We ran r2SCAN meta-GGA on CaAlH5 (P2_1/c) and found that its energy of formation is -0.37 eV/atom.
We ran r2SCAN+rVV10 on RbTlWS4 (P2_1/m) and found that its energy of formation is -0.86 eV/atom.
We ran r2SCAN meta-GGA on TmPdSn (P-62m) and found that its energy of formation is -0.98 eV/atom.
When MgCd2Sn3O6 (P4mm) is calculated with r2SCAN+rVV10, the energy of formation is -1.37 eV/atom.
When Rb3K4AgCl8 (C2/m) is calculated with r2SCAN+rVV10, the energy of formation is -2.04 eV/atom.
When NiVTe2 (Pmna) is calculated with r2SCAN+rVV10, the energy of formation is -0.41 eV/atom.
When Nb5CrMn4 (P4/mmm) is calculated with r2SCAN meta-GGA, the energy of formation is 0.05 eV/atom.
We ran r2SCAN meta-GGA on RbRhP (P4/nmm) and found that its energy of formation is -0.72 eV/atom.
We ran GGA-PBEsol on Mg3Ni20B6 (Fm-3m) and found that its energy of formation is -0.34 eV/atom.
When Sr2Au2AsPO8 (Amm2) is calculated with GGA-PBEsol, the energy of formation is -1.78 eV/atom.
When SrCuAl2Si (I4mm) is calculated with r2SCAN meta-GGA, the energy of formation is -0.41 eV/atom.
We ran r2SCAN+rVV10 on C12H8N2O5 (C2/c) and found that its energy of formation is -0.11 eV/atom.
When HgZn3S3Te (P3m1) is calculated with GGA-PBEsol, the energy of formation is -0.51 eV/atom.
We ran r2SCAN meta-GGA on Na2Ag2PuSe4 (C2/m) and found that its energy of formation is -1.07 eV/atom.
We ran BLYP on Au7AgCuSn3 (Imm2) (remark: doubtful: it includes the strain energy of another functional's geometry) and found that its energy of formation is 0.13 eV/atom.
When TiNi6Si (P4/mmm) is calculated with OFR2, the energy of formation is -0.47 eV/atom.
When Zn7In6 (R-3m) is calculated with r2SCAN meta-GGA, the energy of formation is 0.05 eV/atom.
When InB2NAs2 (P3m1) is calculated with OFR2 (remark: doubtful: it includes the strain energy of another functional's geometry), the energy of formation is 0.10 eV/atom.
When SrCoN3 (C2/m) is calculated with r2SCAN meta-GGA, the energy of formation is -0.40 eV/atom.
We ran vdW-DF-C09 on LaNi4Al3 (R-3m) (remark: doubtful: it includes the strain energy of another functional's geometry) and found that its energy of formation is -0.53 eV/atom.
When LaYInAl (P4mm) is calculated with r2SCAN meta-GGA, the energy of formation is -0.52 eV/atom.
When CdIr2Se4 (C2/m) is calculated with r2SCAN meta-GGA, the energy of formation is -0.36 eV/atom.
We ran r2SCAN meta-GGA on CaLaPd4Si4 (P4/mmm) and found that its energy of formation is -0.88 eV/atom.
We ran r2SCAN meta-GGA on CeOS (P4/nmm) and found that its energy of formation is -2.94 eV/atom.
When FrRbMnF5 (Pmmm) is calculated with r2SCAN+rVV10, the energy of formation is -3.05 eV/atom.
When GeF2 (C2/c) is calculated with r2SCAN+rVV10, the energy of formation is -2.18 eV/atom. When GeF2 (P212121) is measured, the formation enthalpy is -157.35 kcal/mol (298 K).
We ran r2SCAN+rVV10 on Ag2TeI4 (I4/m) and found that its energy of formation is -0.18 eV/atom.
When La8O3N4 (C2/m) is calculated with r2SCAN meta-GGA, the energy of formation is -2.06 eV/atom.
When ScB3O6 (C2) is calculated with r2SCAN meta-GGA, the energy of formation is -2.88 eV/atom.
We ran DFT-LDA on rock salt RbBr and found that its energy of formation is -1.76 eV/atom. Measurements on it find a formation enthalpy of -391.2 kJ/mol (NaCl type, 298 K).
We ran r2SCAN+rVV10 on K2AuTaSe4 (Fddd) and found that its energy of formation is -1.01 eV/atom.
We ran r2SCAN meta-GGA on Sr2CuRhO5 (Cmc2_1) and found that its energy of formation is -1.82 eV/atom.